CoAu2In2 intermetallic (space group P-3m1, #164)
functional: DFT (LDA)
remark: another spin order may be lower
magnetic moment per formula unit: 1.68 μB

Mn2NiV6O18 (manganese nickel vanadium oxide) (space group P-1, #2)
functional: PBE+U
remark: another spin order may be lower
total magnetic moment: 11.99 μB per formula unit

Nb3SbS6 (space group P-62m, #189)
functional: r2SCAN+rVV10
total magnetic moment: 0.00 μB per formula unit

Ag2ZnSb (silver zinc antimonide) (space group I4/mmm, #139)
functional: r2SCAN+rVV10
magnetic moment: 0.00 μB per formula unit

Mo3Pt12Al intermetallic (space group P4/mmm, #123)
functional: PBEsol+SOC
remark: another spin order may be lower
magnetic moment: 4.21 μB/formula unit

LaSb3 (space group Pm-3m)
functional: DFT-PBE
total spin moment per formula unit: 0.00 μB

VPt7 intermetallic (space group Fm-3m, #225)
functional: PBEsol+SOC
remark: doubtful; another spin order may be lower
magnetic moment: 1.13 μB per formula unit

La2CoNi (space group Amm2)
functional: DFT-r2SCAN
net magnetic moment: 0.00 μB/formula unit